First-principles data

CrCl₂F (space group #12) by derived from the RPA on the spins' coupling (on r2SCAN+U's orbitals) (remark: too small to rank the orders) → EFM − E_AFM for the lowest antiparallel configuration (RPA) 0.2 meV per magnetic atom